Simulation summary

Task: estimate the r2SCAN+rVV10 result for VNi3P3 in C2/c.
Answer: volume of the conventional unit cell (Z = 16) 1344 Å³

Q: What does r2SCAN give for orthorhombic MgGeN₂ (magnesium germanium nitride) in Pmc2₁?
A: The unit cell volume (8 atoms) is 93.52 Å³ and the volume per atom is 11.69 Å³.

Task: estimate the rev-vdW-DF2 result for Ga4Se3S in P3m1.
Answer: unit cell volume 386.1 Å³, number of atoms in the cell 16 and volume per atom 24.13 Å³

Task: estimate the rVV10 result for monoclinic Mo₂W₂Se₃S₅ in Cm.
Answer: unit cell volume (24 atoms) 471.4 Å³ and volume per atom 19.64 Å³

Task: estimate the PBEsol result for rhombohedral SnSi₄C₅ in R3m.
Answer: volume of the conventional unit cell (hexagonal axes, 30 atoms) 342.0 Å³

Task: estimate the r2SCAN result for monoclinic LaMn₆GaGe₅ in Cm.
Answer: volume of the unit cell 429.0 Å³ and number of atoms in the cell 26

Task: estimate the MS0 result for monoclinic Ta₃Mo₂WB₆ in C2.
Answer: conventional cell volume 255.6 Å³ and number of atoms in the cell 24

Task: estimate the r2SCAN+rVV10 result for Mn(SH)Br in Pmn21.
Answer: unit cell volume 148.3 Å³ and number of atoms in the cell 8

Task: estimate the PBEsol result for gamma-MoNi₃.
Answer: cell volume V (Z = 2) 91.39 Å³ and volume per atom 11.42 Å³

Task: estimate the r2SCAN result for hexagonal LuCu₂Al₃ in P6/mmm.
Answer: conventional cell volume 95.77 Å³ and number of atoms in the cell 6

Q: What does r2SCAN+rVV10 give for orthorhombic SrAgIn₄ in Cmcm?
A: The unit cell volume is 608.6 Å³ and the number of formula units Z is 4.

Q: What does r2SCAN give for monoclinic CaAgTe₂ in C2?
A: The unit cell volume (Z = 40) is 4926 Å³ and the volume per atom is 30.79 Å³.

Task: estimate the PET-OMAD-S (machine-learned potential) result for rhombohedral Sn₂S₃Te in R3̄m.
Answer: cell volume (hexagonal axes) 904.4 Å³, number of formula units Z 6 and volume per atom 25.12 Å³

Q: What does r2SCAN give for tetragonal Pt₃Ag₃In₈Al₄ in P4/mmm?
A: The unit-cell volume is 381.1 Å³ and the number of formula units Z is 1.

Q: What does AM05 give for cubic Pd (palladium) in Fm3̄m?
A: The unit cell volume (4 atoms) is 58.14 Å³ and the volume per atom is 14.53 Å³.

Task: estimate the PBEsol result for orthorhombic BeCdPo₂ in Pmn2₁.
Answer: volume of the conventional unit cell 242.5 Å³ and number of formula units Z 2